Simulation summary

crystal, functional, remark, electron barrier [eV], hole barrier [eV], measured
FeNi3/4H-SiC(0001) interface, r2SCAN with HSE06 band edges, this method failed its lab check, 1.70, 1.44, -
rhombohedral ZnSnF6(01-12) covered by hexagonal TaS2(0001), r2SCAN+rVV10 with HSE06 band edges, this method failed a lab check: a barrier's change between two metals on one substrate, 0.456, 5.87, -
V3B2/GaN(10-10) interface, r2SCAN with HSE06 band edges, this method failed its lab check, 0.89, 2.27, -
"cubic ZnS(110) covered by bct In(110), fit 2", r2SCAN+rVV10 with HSE06 band edges, this method failed a lab check: a barrier's change between two metals on one substrate, 1.57, 1.83, "In on ZnS: Schottky barrier for electrons 1.5 eV (300 K, vacuum cleaved, photoresponse)"